Crystal	Symmetry	Method	Result
TmVO4	I41/amd	r²SCAN	unit cell volume (Z = 4) 306.7 Å³; volume per atom 12.78 Å³
2H-WSe2	#194	optB88-vdW	unit cell volume 129.1 Å³; number of formula units Z 2; volume per atom 21.52 Å³
ZrPt2S6	#12	HSE06+D3(BJ)	cell volume V 347.8 Å³; number of formula units Z 2
Sc5Ru4In	#123	r²SCAN	cell volume 175.3 Å³; number of formula units Z 1; volume per atom 17.53 Å³
InAl2PSb2	#156	r²SCAN	unit-cell volume 168.5 Å³; number of atoms in the cell 6
Na14Cd2O9	#147	r²SCAN	unit cell volume (Z = 1) 367.5 Å³; volume per atom 14.70 Å³
Ba3PtO4	#139	MACE-MPA-0 (machine-learned potential)	unit-cell volume (16 atoms) 305.8 Å³
Hf2VPt	#225	MACE-MPA-0 (machine-learned potential)	cell volume 286.8 Å³; number of atoms in the cell 16
AgCu8	C2/m	HSE	cell volume V (18 atoms) 227.8 Å³; volume per atom 12.65 Å³
Sr2Ag	#58	r²SCAN	volume of the conventional unit cell (Z = 2) 261.8 Å³; volume per atom 43.63 Å³
NaCeP2Se6	#14	r²SCAN+rVV10	cell volume (40 atoms) 1010 Å³
Pb2SSe	#166	GGA-PBEsol	volume of the conventional unit cell (hexagonal axes) 1296 Å³; number of formula units Z 12
TlBe2I5	#157	GGA-PBE	conventional cell volume 324.8 Å³; number of atoms in the cell 8; volume per atom 40.60 Å³
MnRh	Pm-3m	r²SCAN	unit-cell volume 27.64 Å³; number of formula units Z 1; volume per atom 13.82 Å³
YMn2Ge2	I4/mmm	r²SCAN	cell volume V (Z = 2) 181.4 Å³; volume per atom 18.14 Å³
Ti3MoZn	Cmcm	r²SCAN	cell volume V 315.4 Å³; number of formula units Z 4